Simulation summary

AM05 run on rhombohedral S6Se2TiW3 (R-3m) finished: spectral reflectance at 589 nm = 33.36 %, refractive index at 589 nm = 2.103, imaginary refractive index (589 nm) = 1.730, refractive index at 193 nm = 2.155, imaginary refractive index (193 nm) = 1.912
DFT (LDA) run on trigonal IO6PbSc (P312) finished: spectral reflectance at 589 nm = 17.27 %, refractive index at 589 nm = 2.420, imaginary refractive index (589 nm) = 0.075, refractive index at 193 nm = 2.202, imaginary refractive index (193 nm) = 1.264
DFT-r2SCAN run on tetragonal NiTi7 (I4/mmm) finished: spectral reflectance at 589 nm = 56.51 %, refractive index at 589 nm = 2.739, imaginary refractive index (589 nm) = 3.348, refractive index at 193 nm = 0.947, imaginary refractive index (193 nm) = 1.789
BEEF-vdW run on orthorhombic In4NSb3 (Pmm2) finished: spectral reflectance at 589 nm = 41.53 %, refractive index at 589 nm = 3.729, imaginary refractive index (589 nm) = 1.774, refractive index at 193 nm = 0.797, imaginary refractive index (193 nm) = 1.995
vdW-DF2 run on Sr2Co2GeSi (P4mm), on the lattice of Sr2Rh2GeSi finished: spectral reflectance at 589 nm = 35.59 %, refractive index at 589 nm = 2.395, imaginary refractive index (589 nm) = 1.829, refractive index at 193 nm = 1.349, imaginary refractive index (193 nm) = 1.755
OFR2 run on cubic Al12NbTa3 (Im-3m) finished: spectral reflectance at 589 nm = 55.09 %, refractive index at 589 nm = 1.694, imaginary refractive index (589 nm) = 2.798, refractive index at 193 nm = 1.395, imaginary refractive index (193 nm) = 2.988
DFT-r2SCAN run on trigonal Ca2CuO8PbSi2 (P-3m1) finished: spectral reflectance at 589 nm = 11.87 %, refractive index at 589 nm = 2.036, imaginary refractive index (589 nm) = 0.151, refractive index at 193 nm = 2.421, imaginary refractive index (193 nm) = 0.672
DFT-r2SCAN run on tetragonal Al3Ni2Pt (P4/mmm), at the lattice parameters of MnNi2Al3 finished: spectral reflectance at 589 nm = 40.17 %, refractive index at 589 nm = 2.145, imaginary refractive index (589 nm) = 2.109, refractive index at 193 nm = 1.949, imaginary refractive index (193 nm) = 2.152
DFT-PBEsol run on orthorhombic AgAuIn8 (C222) finished: spectral reflectance at 589 nm = 85.79 %, refractive index at 589 nm = 1.332, imaginary refractive index (589 nm) = 5.661, refractive index at 193 nm = 0.443, imaginary refractive index (193 nm) = 1.707
DFT-PBEsol run on monoclinic AlIn2P3 (C2/m), ε_biax = +2.25% in the (001) plane finished: spectral reflectance at 589 nm = 57.79 %, refractive index at 589 nm = 4.256, imaginary refractive index (589 nm) = 3.564, refractive index at 193 nm = 0.847, imaginary refractive index (193 nm) = 2.502